Calculated properties

Ca2ZnBiSb [No. 36]
functional: r2SCAN+rVV10
mean Bader basin volume (Ca): 15.3 Å³
mean Bader basin volume (Zn): 18.9 Å³
mean Bader basin volume (Bi): 49.5 Å³
mean Bader basin volume (Sb): 42.4 Å³

InSbSe [No. 6], V_Sb, Wyck. 1a, frac. coords. 0.2 0 0.39
functional: r2SCAN+rVV10 with HSE06 band edges
transition level above valence band (0/-1): 0.63 eV
transition level below conduction band (0/-1): 0.72 eV

Hf3TiIr12 [P4/mmm], 193Ir Mössbauer spectrum
functional: r²SCAN
mean isomer shift against Ir metal: 0.59 mm/s

Sc2GeSe [No. 166], applied [0001]–[1-100] shear of +2.25%
functional: r2SCAN+D3(BJ)+SOC
theoretical band gap: 0.00 eV